Calculated properties

With r2SCAN, we obtain for P$_{3}$Ti$_{4}$(110) [I$\bar{4}$3d] (top layer TiP, then 2 Ti) a work function of 3.89 eV. Calculations on Ag$_{3}$Zn$_{5}$(010) [Cmmm] (top layer Ag, then 2 Zn) with r2SCAN yield a work function of 4.66 eV. With r2SCAN, we obtain for Ga$_{4}$NiY(010) [Cmcm] (top layer Ga, then Y) a work function of 4.27 eV. Calculations on GeNb$_{5}$(010) [Cmmm] (top layer NbGe, then Nb) with r2SCAN yield a work function of 3.91 eV. Calculations on Hf$_{2}$InN(11$\bar{2}$0) [R3m] (9.6 Å film) with r2SCAN+SOC yield a work function of 3.47 eV. With r2SCAN, we obtain for HfN$_{6}$Y$_{5}$(010) [C2/m] (top layer Y$_{2}$N$_{2}$, then YHfN$_{2}$) a work function of 2.83 eV. With r2SCAN, we obtain for the (111) surface of SrRh2 [Fd-3m] (ending in Sr over 3 Rh) a work function of 1.79 eV. With r2SCAN, we obtain for Fe$_{2}$Mn(210) [Fd$\bar{3}$m] a work function of 3.94 eV.